- AuInTe₂ [P4̄m2]: r2SCAN+rVV10 energy above hull (E_hull) 46 meV/atom, E_coh 3.10 eV/atom, total DOS at the Fermi energy 0.008 per eV per atom, γ_band 0.076 mJ/(mol K²), mass density 7.18 g/cm^3, ΔH_f (incl. SOC) -0.226 eV/atom
- Rh₅Zn₂GaB₂ [P4/mbm]: r2SCAN energy above hull (E_hull) 31 meV/atom, E_coh 5.06 eV/atom, total DOS at the Fermi energy 0.24 per eV per atom, γ_band 5.6 mJ/(mol K²), mass density 9.92 g/cm^3
- hexagonal ZnIn₂S₄ [P3̄m1]: r2SCAN+rVV10 C_V at 50 K 51.8 J/(mol K), C_V at 100 K 98.7 J/(mol K), C_V at 200 K 144.9 J/(mol K), C_V at 298 K 159.6 J/(mol K), C_V at 600 K 170.8 J/(mol K), C_V at 1000 K 172.9 J/(mol K)
- Mg4NiRh [I422]: r2SCAN energy above hull (E_hull) 16 meV/atom, E_coh 3.08 eV/atom, total DOS at the Fermi energy 0.38 per eV per atom, γ_band 5.34 mJ/(mol K²), mass density 4.07 g/cm^3
- Ti₂VGa [F4̄3m]: PBEsol+DMFT at 600 K with a fixed double counting smaller of the magnetic-ion shares of the valence and conduction band edge states in DMFT, taken as 0 when no gap exists or a wide band sets it 0.00 %, electronic heat capacity coefficient by DMFT 33.2 mJ/(mol K²)
- Sr₂GeO₄ [Ama2]: r2SCAN C_V at 50 K 35.7 J/(mol K), C_V at 100 K 74.9 J/(mol K), C_V at 200 K 117.6 J/(mol K), C_V at 298 K 139.3 J/(mol K), C_V at 600 K 163.1 J/(mol K), C_V at 1000 K 170.1 J/(mol K)
- YCoGeSi [Cmcm]: PBEsol+DMFT Sommerfeld coefficient 4.788 mJ/(mol K²)
- FeCo2Ru5 [Cmmm], on the lattice of FeCo2Ni5: PBEsol+DMFT Sommerfeld coefficient 20.216 mJ/(mol K²)
- CoRuNi2 [Pmm2], P4mm order: PBEsol+DMFT Sommerfeld coefficient 25.632 mJ/(mol K²)
- Ca4Bi6O13 [Amm2]: r2SCAN entropy of lattice vibrations at 50 K 71 J/(mol K), entropy of lattice vibrations at 100 K 196 J/(mol K), entropy of lattice vibrations at 200 K 430 J/(mol K), entropy of lattice vibrations at 298 K 612 J/(mol K), entropy of lattice vibrations at 600 K 978 J/(mol K), entropy of lattice vibrations at 1000 K 1263 J/(mol K) [experiment: standard entropy 574.1 J/(mol K) (298.15 K, low-temperature heat capacity)]
- MgHf₃N [Pm3̄m]: r2SCAN lowest zone-center optical phonon frequency (negative if imaginary) 123.0 cm-1, α_V/3 (300 K) 7.172 10⁻⁶/K, macroscopic Grüneisen parameter at 300 K 1.503, C_P(T = 300 K) 113.10 J/(mol K), entropy (298.15 K) 158.30 J/(mol K)
- SrScGe [P4/nmm]: r2SCAN energy above hull (E_hull) 36 meV/atom, E_coh 3.95 eV/atom, total DOS at the Fermi energy 0.12 per eV per atom, γ_band 0.87 mJ/(mol K²), mass density 4.13 g/cm^3
- Ca₂RhO₃ [Immm]: r2SCAN energy above hull (E_hull) 89 meV/atom, E_coh 5.37 eV/atom, total DOS at the Fermi energy 0.17 per eV per atom, γ_band 2.34 mJ/(mol K²), mass density 4.94 g/cm^3
- MnFeGe [P3̄m1]: r2SCAN 300 K volume 13.38 Å3/atom, density ρ at T = 300 K 7.59 g/cm^3, bulk modulus without zero-point or thermal effects 89 GPa, incompressibility at 0 K 86 GPa, incompressibility at 300 K 80 GPa, isobaric heat capacity at 300 K 72.9 J/(mol K)
- Cu₂ZrP₂ [P3̄m1]: PBEsol lowest zone-center optical phonon frequency (negative if imaginary) 108.6 cm-1, α_V/3 (300 K) 10.44 10⁻⁶/K, macroscopic Grüneisen parameter at 300 K 1.830, C_P(T = 300 K) 114.55 J/(mol K), entropy (298.15 K) 144.10 J/(mol K)
- Ru₃GaAl₂ [Cmmm]: r2SCAN energy above hull (E_hull) 0.0 meV/atom, E_coh 5.41 eV/atom, total DOS at the Fermi energy 0.81 per eV per atom, γ_band 11.46 mJ/(mol K²), mass density 8.87 g/cm^3
- CrSnVO₆ [P4₂nm]: r2SCAN+U C_V at 50 K 14.4 J/(mol K), C_V at 100 K 53.1 J/(mol K), C_V at 200 K 124.2 J/(mol K), C_V at 298 K 164.7 J/(mol K), C_V at 600 K 206.1 J/(mol K), C_V at 1000 K 217.8 J/(mol K)
- FeV2Se4 [Cm]: r2SCAN C_V at 50 K 46.9 J/(mol K), C_V at 100 K 109.9 J/(mol K), C_V at 200 K 153.3 J/(mol K), C_V at 298 K 164.5 J/(mol K), C_V at 600 K 172.2 J/(mol K), C_V at 1000 K 173.6 J/(mol K)
- a-Mo-Ti-Al (26 at.% Ti and 13 at.% Al, balance Mo): r2SCAN (remark: a learned potential made the glass; some cells are partly ordered) D(E_F) 0.83 per eV per atom, unrenormalized Sommerfeld coefficient γ 2.4 ×10⁻⁴ k_B/K per atom
- Cr₄Fe [C2/m]: r2SCAN energy above hull (E_hull) 157 meV/atom, E_coh 3.57 eV/atom, total DOS at the Fermi energy 0.07 per eV per atom, γ_band 0.80 mJ/(mol K²), mass density 7.04 g/cm^3
- trigonal BaSi₂, at 2 gigapascals: PET-OMAD-S (machine-learned potential) lowest zone-center optical phonon frequency (negative if imaginary) 148.3 cm-1, α_V/3 (300 K) 10.88 10⁻⁶/K, CTE perpendicular to c at 300 K 11.39 10⁻⁶/K, CTE ∥ c at 300 K 9.857 10⁻⁶/K, macroscopic Grüneisen parameter at 300 K 1.234, C_P(T = 300 K) 68.55 J/(mol K) [experiment: BaSi2 (Pnma) at ambient pressure: linear thermal expansion coefficient 8.2 10⁻⁶/K (293 to 923 K), linear thermal expansion coefficient 8.4 10⁻⁶/K (300 to 1373 K)]
- RuC₄O₄F₆ [P1̄]: r2SCAN+rVV10 entropy of lattice vibrations at 50 K 40 J/(mol K), entropy of lattice vibrations at 100 K 94 J/(mol K), entropy of lattice vibrations at 200 K 190 J/(mol K), entropy of lattice vibrations at 298 K 270 J/(mol K), entropy of lattice vibrations at 600 K 456 J/(mol K), entropy of lattice vibrations at 1000 K 622 J/(mol K)
- Ba2Mg15Zn2 [R-3m]: r2SCAN energy above hull (E_hull) 60 meV/atom, E_coh 1.76 eV/atom, total DOS at the Fermi energy 0.48 per eV per atom, γ_band 21.5 mJ/(mol K²), mass density 2.64 g/cm^3
- ScPdSi [Pnma]: PET-OMAD-S (machine-learned potential) lowest zone-center optical phonon frequency (negative if imaginary) 101.6 cm-1, α_V/3 (300 K) 10.93 10⁻⁶/K, macroscopic Grüneisen parameter at 300 K 1.815, C_P(T = 300 K) 69.24 J/(mol K), entropy (298.15 K) 84.75 J/(mol K)